First-principles data

Within BEEF-vdW, trigonal SrYPt₂Zn₂ in No. 164 is found to have a unit-cell volume (Z = 1) of 135.5 Å³ and a volume per atom of 22.59 Å³. Within SevenNet-0+D3(BJ) (machine-learned potential), rhombohedral ordered Sc₀.₅Ga₀.₅N in No. 166 is found to have a volume of the unit cell (hexagonal axes, 12 atoms) of 124.3 Å³. monoclinic Ba₄SrH₄(CN₂)₃ in No. 12 was studied in r2SCAN meta-GGA, where its unit-cell volume (Z = 2) equals 713.2 Å³. Within r2SCAN meta-GGA, Na2Ti2O5 in C2/m is found to have a volume of the unit cell of 242.6 Å³ and a number of atoms in the cell of 18. orthorhombic Ba₃Al₂Si₂ in No. 71 was studied in DFT (PBEsol), where its cell volume (Z = 2) equals 425.8 Å³. Na2NiCoO4 in C2/c was studied in r2SCAN meta-GGA, where its volume of the conventional unit cell equals 299.5 Å³, its number of atoms in the cell equals 32 and its volume per atom equals 9.360 Å³. monoclinic LaY₅Sb₆ in No. 12 was studied in DFT (PBEsol), where its cell volume equals 706.1 Å³, its number of formula units Z equals 2 and its volume per atom equals 29.42 Å³. orthorhombic MgNiZn in No. 74 was studied in DFT-LDA, where its cell volume V (12 atoms) equals 163.8 Å³ and its volume per atom equals 13.65 Å³. Within HSE06 hybrid DFT, B19 VPt is found to have a unit cell volume of 55.25 Å³ and a number of atoms in the cell of 4. Within r2SCAN meta-GGA, MnFeZnN in R3m is found to have a unit cell volume (hexagonal axes) of 137.9 Å³ and a number of formula units Z of 3. huntite-type YAB was studied in HSE06+D3, where its unit cell volume (hexagonal axes, 60 atoms) equals 529.8 Å³. Within r2SCAN+rVV10, orthorhombic CuSe₃Br in No. 53 is found to have a unit cell volume (20 atoms) of 498.4 Å³. cubic EuTiO₃ (europium titanate) in No. 221 was studied in PBE+D3, where its volume of the conventional unit cell equals 59.25 Å³ and its number of formula units Z equals 1. Within r2SCAN0, Heusler Pd₂MnSn is found to have a unit-cell volume of 262.2 Å³ and a number of formula units Z of 4. Within r2SCAN+rVV10, hexagonal Sn₂OS₃ in No. 186 is found to have a unit cell volume of 240.5 Å³ and a number of formula units Z of 2. Within revPBE, γ'-MoC in P63/mmc is found to have a conventional cell volume (8 atoms) of 84.80 Å³. orthorhombic AlIrV₂O₈ in No. 35 was studied in r2SCAN+U, where its cell volume (24 atoms) equals 232.3 Å³. hexagonal Ca₅Al₅Bi in No. 187 was studied in r2SCAN meta-GGA, where its unit cell volume (11 atoms) equals 282.1 Å³. Within r2SCAN meta-GGA, cubic HgNbO₃ in No. 221 is found to have a unit cell volume (5 atoms) of 64.35 Å³ and a volume per atom of 12.87 Å³. Within r2SCAN meta-GGA, tetragonal MoRu in No. 123 is found to have a unit cell volume of 29.12 Å³ and a number of atoms in the cell of 2. Within BEEF-vdW, tetragonal Ba₄Hg in No. 87 is found to have a conventional cell volume of 523.1 Å³ and a number of atoms in the cell of 10. Within r2SCAN meta-GGA, hexagonal MoRuP₂ in No. 194 is found to have a cell volume (Z = 2) of 114.1 Å³. Within PET-OMAD-S (machine-learned potential), LaAgO2 in R-3m is found to have a cell volume (hexagonal axes) of 226.4 Å³ and a number of atoms in the cell of 12. tetragonal NbMo₄Ge₁₀ in No. 139 was studied in r2SCAN meta-GGA, where its unit-cell volume equals 458.4 Å³, its number of formula units Z equals 2 and its volume per atom equals 15.28 Å³. Within DFT (PBEsol), trigonal Cu₇Si₂ in No. 164 is found to have a unit cell volume of 105.3 Å³ and a number of formula units Z of 1. tetragonal HfTiZr₂O₈ in No. 121 was studied in r2SCAN meta-GGA, where its cell volume equals 263.4 Å³, its number of formula units Z equals 2 and its volume per atom equals 10.97 Å³. Within r2SCAN meta-GGA, orthorhombic La₂AsBi in No. 74 is found to have a volume of the conventional unit cell (Z = 8) of 1063 Å³. Within PET-MAD-S 1.6 (machine-learned potential), trigonal ZnSiN₂ (zinc silicon nitride) in No. 156 is found to have a unit-cell volume (4 atoms) of 41.73 Å³. trigonal RbHf₂Cl₆ in No. 162 was studied in r2SCAN meta-GGA, where its cell volume (9 atoms) equals 260.8 Å³. Within DFT (PBE), monoclinic ZnS₂O₇ (zinc disulfate) in No. 5 is found to have a cell volume (20 atoms) of 252.6 Å³ and a volume per atom of 12.63 Å³. Within r2SCAN+rVV10, tetragonal Ag₂MoTe₄ in No. 111 is found to have a cell volume V (7 atoms) of 222.4 Å³. monoclinic Ge₂SeTe in No. 8 was studied in DFT (PBEsol), where its unit cell volume equals 190.5 Å³, its number of formula units Z equals 2 and its volume per atom equals 23.81 Å³.